Q: What does DFT-r2SCAN give for B1 zirconium(III) nitride?
A: The volume of the conventional unit cell is 96.57 Å³ and the number of formula units Z is 4.

Q: What does r²SCAN+rVV10 give for zincblende SnGe?
A: The unit cell volume is 228.0 Å³, the number of formula units Z is 4 and the volume per atom is 28.50 Å³.

Q: What does DFT-HSE06 give for PtBaCs2O4 in I-4m2?
A: The unit cell volume (16 atoms) is 327.3 Å³ and the volume per atom is 20.46 Å³.

Q: What does r²SCANh give for Pb$_2$TiO$_4$ in Pnma, No. 62?
A: The unit cell volume (28 atoms) is 495.3 Å³.

Task: estimate the BEEF-vdW result for PbSbO$_2$Cl in Cmcm, No. 63.
Answer: cell volume V 399.8 Å³ and number of atoms in the cell 20

Task: estimate the DFT-PBEsol result for Zn$_2$Ti$_2$SnO$_8$ in C2/m, No. 12.
Answer: cell volume 300.3 Å³, number of formula units Z 2 and volume per atom 11.55 Å³

Task: estimate the revTPSS result for zincblende copper monochloride.
Answer: conventional cell volume (Z = 4) 154.9 Å³

Task: estimate the PET-MAD-S 1.6 (machine-learned potential) result for Zr$_2$Ir in I4/mcm, No. 140.
Answer: cell volume (Z = 4) 244.1 Å³ and volume per atom 20.34 Å³

Task: estimate the r²SCAN+rVV10 result for K$_2$BaTe$_2$ in P-3m1, No. 164.
Answer: cell volume (Z = 1) 214.8 Å³

Q: What does DFT-r2SCAN give for ZnPt$_2$In in Pmm2, No. 25?
A: The cell volume V is 64.17 Å³ and the number of atoms in the cell is 4.

Q: What does DFT-HSE06 give for Pd$_2$Al in C2/m, No. 12?
A: The unit cell volume is 176.8 Å³ and the number of atoms in the cell is 12.

Q: What does DFT-PBEsol give for VTaO4 in Cmmm?
A: The unit cell volume is 130.8 Å³ and the number of atoms in the cell is 12.